DFT results

Crystal	Symmetry	Theory	Remark	Result
monoclinic sodium antimony disulfide	-	B3LYP	-	cell volume 420.6 Å³; number of atoms in the cell 16
WMo4	C2/m, monoclinic	r²SCAN	-	cell volume (10 atoms) 157.0 Å³
Ni2Te	P4/nmm, tetragonal	PBE	-	cell volume 91.08 Å³; number of formula units Z 2
Ni8PtBe3Si4	Pm-3m, cubic	r²SCAN	-	cell volume 166.6 Å³; number of atoms in the cell 16
Na2HgO2	I4/mmm, tetragonal	PET-MAD-S 1.6+D3(BJ) (machine-learned potential)	-	cell volume (Z = 2) 148.7 Å³
ilmenite-type zinc metasilicate	-	PBE	-	cell volume (hexagonal axes, 30 atoms) 279.7 Å³
calcium hafnate	Imma, orthorhombic	vdW-DF-cx	-	cell volume 257.0 Å³; number of atoms in the cell 20
MnRh3Pt	P2_1/m, monoclinic	r²SCAN	not the ground state	cell volume 141.2 Å³; number of formula units Z 2